DFT results

Within HSE06, NaAcSe2 [I41/amd] is found to have a calculated Eg (direct) of 3.15 eV, a calculated energy gap including spin-orbit interaction of 2.95 eV and a calculated minimum vertical band gap in the presence of SOC of 2.99 eV.